First-principles data

In2AlAs2Sb (I-4m2), at 4.5 GPa by HSE06 -> calculated Eg^dir 1.147 eV